Calculated properties

At the r2SCAN level, PtCo2S4 (space group #227) shows a permittivity at 633 nm (ε1) of 5.6 and a permittivity at 633 nm (ε2) of 20.